crystal, space group, system, method, remark, E_f [eV/atom]
HgAu2SiSe3S, Cm, -, r2SCAN+rVV10, -, -0.19
AlTlBi2, I-42d, -, SevenNet-0 (machine-learned potential), -, 0.12
calcium hafnium oxide (Ca4Hf3O10), I4/mmm, -, MS2, doubtful: it includes the strain energy of another functional's geometry, -3.37
SrMg2Bi2, I4/mmm, -, DFT-HSE06, -, -0.63
MoFeGa, I4mm, -, DFT-r2SCAN, doubtful, 0.11
Ag2MoI4O14, C2/c, -, revPBE, -, -0.43
BaCuBiAs, P4/nmm, -, DFT-r2SCAN, doubtful: it includes the strain energy of another functional's geometry, -0.64
PdAsSe, P213, -, DFT-PBEsol, -, -0.39
Ti3W5 intermetallic, Pmm2, -, BLYP, doubtful: it includes the strain energy of another functional's geometry, 0.03
Na2CdZn3AlGaS8, P1, -, DFT-PBEsol, -, -0.91
hafnium tin oxide (HfSn2O6), Pbcn, -, DFT-r2SCAN, -, -2.49
KRhGeS4, Imma, -, DFT-PBEsol, -, -0.50
BaGaSnH, P3m1, -, DFT-HSE06, -, -0.58
bismuth indium sulfide (BiIn2S4), P4/nnc, -, r2SCAN+rVV10, -, -0.62
ordered KTe0.5Se1.5, P21/c, -, r2SCAN+rVV10, -, -0.83
HfxCr1−xSe2 (x = 0.762), P-3m1, configurationally random alloy, r2SCAN+rVV10, -, -1.31